Computed values

According to Stillinger-Weber (force field), Cd5ZnS4TeSe [Pm] has a cell volume (12 atoms) of 309.7 Å³.
At the PBE+D3(BJ) level, HfSSe [P3m1] shows a cell volume (Z = 1) of 68.58 Å³.
According to GFN1-xTB (tight binding), NbW7 intermetallic [Cmmm] has a cell volume (16 atoms) of 271.0 Å³ and a volume per atom of 16.94 Å³.
According to DFT (PBE), PtGe3SeSTe2 [Pm] has a cell volume (Z = 1) of 185.4 Å³.